formula & symmetry & method & remark & result \\
\hline
monolayer GeSe on Cd(0001) & - & r2SCAN+rVV10 with HSE06 band edges & this method failed a lab check: a barrier's change between two contacts, against spectra & Schottky barrier Φ$_n$ 0.662 eV; Schottky barrier Φ$_p$ 1.21 eV \\
SrCaSe2 & R-3m & r2SCAN+rVV10 & - & avg. Bader vol. (Sr) 19.1 Å³; avg. Bader vol. (Ca) 14.1 Å³; avg. Bader vol. (Se) 39.5 Å³ \\